compound & space group & functional & remark & result \\
\hline
Ti$_3$Nb$_3$Ir$_2$ & Pmm2 & PET-OMat-S (machine-learned potential) & - & cell volume V (Z = 1) 132.8 Å³ \\
InAl$_3$O$_6$ & Cm & PET-OMat-S (machine-learned potential) & - & conventional cell volume 217.4 Å³; number of formula units Z 2; volume per atom 10.87 Å³ \\
Ruddlesden-Popper Sr2TiO4 & I4/mmm & r2SCAN meta-GGA & - & volume of the conventional unit cell (Z = 2) 190.3 Å³ \\
K2PtCl4 & P4/mmm & r²SCAN+rVV10 & - & conventional cell volume (7 atoms) 195.7 Å³; volume per atom 27.95 Å³ \\
CaAgCl$_6$ & R$\bar{3}$m & r2SCAN meta-GGA & - & cell volume (hexagonal axes, Z = 3) 666.2 Å³ \\
Ti3GeO & Pm-3m & AM05 & - & unit cell volume (5 atoms) 66.68 Å³ \\
cubic Na$_3$SbSe$_4$ & I$\bar{4}$3m & DFT (PBEsol) & - & unit cell volume 406.3 Å³; number of atoms in the cell 16; volume per atom 25.40 Å³ \\
GdHCl$_2$ & P6$_3$/mmc & r²SCAN+rVV10 & - & unit cell volume (8 atoms) 160.2 Å³ \\
HgZnTe$_2$ & I$\bar{4}$2d & r²SCAN+rVV10 & - & cell volume V 498.7 Å³; number of formula units Z 4 \\
Rb4Mg2IClBr6 & C2/m & DFT (PBEsol) & - & cell volume V 959.6 Å³; number of atoms in the cell 28; volume per atom 34.27 Å³ \\
Cs$_3$NiO$_2$(O$_2$)$_2$ & P$\bar{1}$ & r²SCAN+U & - & unit cell volume (Z = 2) 457.4 Å³ \\
Zn$_2$PBr & P$\bar{6}$m2 & rev-vdW-DF2 & - & cell volume V 334.3 Å³; number of formula units Z 3; volume per atom 27.86 Å³ \\
MnPdS2 & R-3m & r2SCAN meta-GGA & - & volume of the conventional unit cell (hexagonal axes, Z = 3) 212.4 Å³ \\
Sc$_4$SbTe$_4$ & C2/m & r²SCAN+rVV10 & - & volume of the conventional unit cell (Z = 2) 495.4 Å³; volume per atom 27.52 Å³ \\
K$_2$CuI & Cmcm & r2SCAN meta-GGA & - & conventional cell volume 633.2 Å³; number of atoms in the cell 16 \\
NbO & Pm-3m & PET-OMAD-S (machine-learned potential) & - & volume of the unit cell (Z = 3) 73.73 Å³; volume per atom 12.29 Å³ \\
MgTi$_4$O$_9$ & C2/m & r2SCAN meta-GGA & - & volume of the unit cell 559.4 Å³; number of atoms in the cell 56; volume per atom 9.990 Å³ \\
PbSi$_{11}$ & Cm & PET-MAD-S 1.6 (machine-learned potential) & - & cell volume 517.0 Å³; number of formula units Z 2 \\
RuWN$_2$ & R$\bar{3}$m & r2SCAN meta-GGA & - & cell volume (hexagonal axes, 12 atoms) 119.9 Å³; volume per atom 9.988 Å³ \\
Ni$_2$MgSn & Fm$\bar{3}$m & DFT (PBE) & - & conventional cell volume (16 atoms) 243.5 Å³ \\
PtCuAgAu & P4mm & r2SCAN meta-GGA & - & unit cell volume 61.36 Å³; number of atoms in the cell 4 \\
Sr$_2$AuSb & P4/mmm & DFT (PBEsol) & - & unit cell volume 116.9 Å³; number of formula units Z 1 \\
TaWMo$_2$C$_4$ & P2/m & PET-OMat-S (machine-learned potential) & - & unit-cell volume 85.18 Å³; number of atoms in the cell 8 \\
K2Se3 & Cmc21 & DFT (PBEsol) & - & cell volume V 583.6 Å³; number of formula units Z 4 \\
ZrTiSn$_2$S$_8$ & P2 & PBE+D3(BJ) & - & unit cell volume 259.0 Å³; number of atoms in the cell 12; volume per atom 21.58 Å³ \\
TiCuZnIn & F-43m & BEEF-vdW & - & unit-cell volume (Z = 4) 263.4 Å³ \\
Zr$_2$PtAuAl$_2$ & P$\bar{6}$m2 & r2SCAN meta-GGA & - & volume of the unit cell 107.9 Å³; number of formula units Z 1; volume per atom 17.98 Å³ \\
Mg3Pt2PdGa3 & P-62m & HSEsol & - & cell volume V (Z = 1) 148.5 Å³ \\
Fe & Fm$\bar{3}$m & DFT (PBEsol) & doubtful & unit-cell volume (4 atoms) 39.42 Å³; volume per atom 9.856 Å³ \\
ZrVP & P$\bar{6}$2m & r2SCAN meta-GGA & doubtful & unit cell volume (Z = 3) 139.7 Å³ \\
V$_2$O$_5$ & Cc & r2SCAN meta-GGA & - & unit cell volume 376.6 Å³; number of atoms in the cell 28; volume per atom 13.45 Å³ \\
SnSi2O6 & Ima2 & HSE06 hybrid DFT & - & conventional cell volume 563.7 Å³; number of formula units Z 4; volume per atom 15.66 Å³ \\